Computed values

InSiS3 (No. 12), missing S atom (VS), Wyckoff 4i, x = 0.43, y = 0, z = 0.74, growth conditions giving the defect its lowest formation energy by r2SCAN+rVV10 with HSE06 band edges (remark: further charges may be stable) => formation energy with Fermi level in mid gap 1.03 eV